r²SCAN+rVV10 predicts that the (010) surface of Sr2Ag4Nb3O10 in Cmmm has a specific surface energy of 1.06 J m-2.
PET-OMat-S (machine-learned potential) predicts that rhombohedral Hf2 N4 Nb1 Zr1(112̄0) surface in R3̄m, #166 (4.7 Å thin film) has a specific surface energy of 2.33 J m-2.
r²SCAN predicts that monoclinic Cd1 Ge1 K2 Te6 Zn2(001) surface in C2/c, #15 has a specific surface energy of 0.17 J m-2.
r²SCAN predicts that the (20-1) surface of alpha-Zr2O(PO4)2 in C2/m (ending in O over O and P) has a specific surface energy of 0.73 J m-2.